AlSc2 (P63/mmc)
functional: r²SCAN
mean coefficient of linear thermal expansion at 100 K: 6.4 ppm/°C
mean coefficient of linear thermal expansion at 200 K: 9.7 ppm/°C
mean coefficient of linear thermal expansion at room temperature: 10.7 ppm/°C
mean coefficient of linear thermal expansion at 400 K: 11.0 ppm/°C
mean coefficient of linear thermal expansion at 500 K: 11.2 ppm/°C
mean coefficient of linear thermal expansion at 700 K: 11.4 ppm/°C

HfAl4C4 (P-3m1)
functional: r²SCAN
mean coefficient of linear thermal expansion at 1000 K: 8.1 ppm/°C
mean coefficient of linear thermal expansion at 1300 K: 8.2 ppm/°C